Simulation summary

[r2SCAN shifted to the HSE06 gap] K3Ba2OsO6 (C2/m, no. 12): refractive index n for 589 nm light polarised at 5° to the c axis = 1.98, refractive index at 589 nm nearly normal to the bc plane = 2.04, refractive index nb at 589 nm = 2.05
[DFT-PBEsol] TiTe (I4_1md, no. 109), neutral C interstitial (C_i), in the titanium-rich limit, using a cell of 36 atoms: energy of formation = 2.19 eV
[DFT-r2SCAN] Sr3Ga3Si (C2/m, no. 12): ωp = 2.52 eV, rms band velocity at the Fermi level = 3.98 ×10⁵ m/s, ρ0 × λ = 32.9 ×10⁻¹⁶ Ω m², minimum plasma frequency = 1.16 eV, maximum plasma energy ħω_p = 3.90 eV, ρ0λ along the best axis = 14.1 ×10⁻¹⁶ Ω m²
[LAK] AlB3P2Bi2 (Cmm2): formation energy per atom = 0.46 eV atom⁻¹
[r2SCAN+D3(BJ)-ATM+SOC] YScIn2N4 (I4/mmm), at 8 GPa: V/N = 12.3 A^3/atom
[DFT-PBEsol] HgTl2PbBr4 (C2/m): B0 = 19 GPa
[DFT-r2SCAN] C15 PuCo2 (Fd-3m): volumetric mass density = 13.20 g/cc, energy above the convex hull of competing phases = 19 meV/atom, cohesive energy = 4.27 eV atom⁻¹; vs experiment: density 13.35 g/cm³ (Cu2Mg type, X-ray)
[DFT-r2SCAN] RaHgF5 (Immm, no. 71): magnetic moment per atom = 0.00 μB/atom
[r2SCAN+U] Sr3Fe2GeO9 (P-3m1, no. 164): wavelength of the dip in R(λ) = 570 nm, reflectivity at the bottom of the spectral dip = 14 %
[r2SCAN+rVV10] C18H20N4O6 (P-1, no. 2): C 2p orbital occupancy per atom = 2.6, barycentre of the filled part of the C 2p band referenced to the valence band edge Ev = -4.88 eV, H 1s orbital occupancy per atom = 0.6, barycentre of the filled part of the H 1s band referenced to the valence band edge Ev = -5.63 eV, O 2p orbital occupancy per atom = 4.6, barycentre of the filled part of the O 2p band referenced to the valence band edge Ev = -3.50 eV
[DFT-r2SCAN] BiSc3(BO3)4 (R32) (remark: has imaginary modes; without LO-TO splitting): highest Γ-point phonon frequency = 1270 cm^-1
[PET-OMat-S (machine-learned potential)] MnCoNiIn (F-43m, no. 216): lowest q = 0 optical phonon frequency ν_opt (minus sign if imaginary) = 188.2 cm^-1
[DFT-r2SCAN] Fe3Co4 (I4/mmm): V/N = 11.3 A^3/atom
[DFT-r2SCAN] Na2ZnSi (Cmcm, no. 63): real relative permittivity (n² − k²) at 633 nm = 19, ε2 at 633 nm = 13
[DFT-r2SCAN] Ba2LaNbO6 (C2/m, no. 12), Rb-for-Ba substitution (Rb_Ba), on 1 of 6 sublattice sites: length of lattice vector a = 10.57 Å, unit-cell edge length b = 6.108 Å, c-axis length = 6.158 Å, average bond length at the dopant site (5 nearest neighbors) = 3.011 Å, per-atom volume change ΔV/V0 = 0.505 %
[r2SCAN+U] Tl2Cu3(SeO3)4 (P-1, no. 2): max. atomic-sphere spin moment ms = 0.73 μB